First-principles data

TiO2(112) (I41/amd) deposited on Bi2GeO5(100) by r2SCAN+rVV10 → ideal work of separation (W_sep) 1.30 J/m², shortest film–substrate distance 2.08 Å, interface dipole Δ 0.78 eV
F-43m AlSb(110) on P4/nmm BiOF(001) by r2SCAN+rVV10 → ideal work of separation (W_sep) 0.651 J/m², shortest film–substrate distance 1.78 Å, interface dipole Δ 1.38 eV
I-42d ZnSiAs2(110) on Fd-3m Ge(110) by r2SCAN+rVV10 → ideal work of adhesion 2.08 J/m², shortest cross-interface distance d_min 2.39 Å, interface dipole Δ -0.09 eV
In(110) deposited on Cs2P3(111) by r2SCAN+rVV10 (remark: this method failed a lab check: work of separation) → ideal work of separation (W_sep) 0.391 J/m²
Fm-3m Rh(111) on C2/c Lu2SiO5(11-1) by r2SCAN+rVV10 (remark: this method failed a lab check: work of separation) → ideal work of separation (W_sep) 1.36 J/m²
WO3(001) deposited on K2O(111) by r2SCAN+rVV10 → ideal work of separation (W_sep) 0.716 J/m², shortest film–substrate distance 2.56 Å, interface dipole Δ 3.86 eV
Ga(111) deposited on LaCuO2(11-20) by r2SCAN+rVV10 (remark: this method failed a lab check: work of separation) → ideal work of separation (W_sep) 0.943 J/m²
V-terminated SrVO3(001) (cubic perovskite structure)–Ni(001) interface by r2SCAN+rVV10 (remark: this method failed its lab check) → separation work 2.19 J/m², work of adhesion (limited to the metal's work of cohesion) 2.19 J/m², equilibrium wetting angle θ_eq 104 degrees